First-principles data

crystal & space group & theory & ΔEf [eV atom⁻¹] \\
\hline
PrGaSe2 & Pm & PBEsol & -1.3 \\
Zr2Ni2Ga & P4/mbm & r²SCAN & -0.6 \\
C24H22Cl6N6O4Zn & C2 & r2SCAN+rVV10 & -0.2 \\
NaScTi2O6 & #15 & r²SCAN & -3.3 \\
Co2Sn3 & #15 & r²SCAN & 0.1 \\
PdPaBr6 & #12 & r2SCAN+rVV10 & -1.2 \\
HfZrSi2O8 & #119 & r²SCAN & -3.4 \\
CaPdCl6 & #166 & rev-vdW-DF2 & -1.3 \\